Calculated properties

Task: estimate the r²SCAN and r²SCAN+rVV10 result for CaY2Te2Se2 (P2/m, no. 10).
Answer: electronic permittivity 6.60, ionic permittivity 7.21, refractive index 2.57, birefringence 0.214, reflectance below the gap 0.193 and electronic polarisability 34.0 Å³ per formula unit